DFT results

[r2SCAN+rVV10] Zn2AlO2N [Cmc21]: cell volume = 268.6 Å³, number of formula units Z = 4, volume per atom = 11.19 Å³
[DFT-HSE06] AlGa4NAs4 [R3m]: unit cell volume (hexagonal axes) = 608.1 Å³, number of formula units Z = 3
[DFT-r2SCAN] YbNi2GeP [I4mm]: volume of the conventional unit cell (10 atoms) = 147.7 Å³
[r2SCAN+rVV10] CuAs2F7 [Cm]: cell volume = 298.2 Å³, number of atoms in the cell = 20
[PBE+U] Rb2VOF4 [Cmcm]: cell volume = 615.0 Å³, number of atoms in the cell = 32, volume per atom = 19.22 Å³
[r2SCAN+rVV10] Bi2Sc2Hf3S12 [P1]: unit cell volume = 449.5 Å³, number of formula units Z = 1
[TM] W2Co3Al [P4/mmm]: cell volume V (6 atoms) = 73.64 Å³
[r2SCAN+rVV10] Hf3O5(O2) [P21/c]: cell volume = 444.8 Å³, number of formula units Z = 4, volume per atom = 11.12 Å³